EuCrTeO6 [P-31c], Eu-151 Moessbauer spectrometry by DFT (r2SCAN) -> isomer shift against EuF3 (Eu) -2.0 mm/s
EuSnSi3O9 [P-6c2], 151Eu Mössbauer spectrum by DFT (r2SCAN) -> isomer shift against EuF3 (Eu) -15.2 mm/s, quadrupole coupling (Eu) 21.44 mm/s, field gradient Vzz (Eu) 17.1 ×10²¹ V/m², field gradient's asymmetry (Eu) 0.00